Simulation summary

* Hf2FeZn (P4/mmm): r²SCAN reflectance (λ = 450 nm) 50 %, reflectance (λ = 550 nm) 49 %, reflectance (λ = 633 nm) 49 %, reflectance (λ = 650 nm) 49 %